{"compound": "TcBO4", "space_group": "I41/amd", "method": "DFT-r2SCAN", "net magnetic moment μ [μ_B/atom]": 0.00}